orthorhombic SnCl2 (Pnma) was studied in r2SCAN meta-GGA, where its magnetic moment equals 0.00 μB/formula unit. Gd16Bi15PO48 (R3, No. 146) was studied in r2SCAN meta-GGA (remark: the magnetic order is undecided), where its magnetic moment equals 0.00 μB per formula unit. Within r2SCAN meta-GGA, InTaSe2 (P-6m2, No. 187) is found to have a net moment of 0.00 μB/formula unit. Within r2SCAN meta-GGA, AgSn3SbTe5 (R3m, No. 160) is found to have a net moment of 0.00 μB per formula unit. Cd2ZnS3 (Cmc21) was studied in r²SCAN+rVV10, where its net moment equals 0.00 μB per formula unit. RbAgO2 (Cmcm, No. 63) was studied in r2SCAN meta-GGA, where its net magnetic moment equals 0.00 μB/formula unit. Within PBE+U, Na5Mn7O16 (P2/m, No. 10) (remark: another spin order may be lower) is found to have a net magnetic moment of 22.01 μB per formula unit. Within DFT (PBEsol), FePt5 (Cmmm, No. 65) is found to have a net magnetic moment of 4.51 μB per formula unit.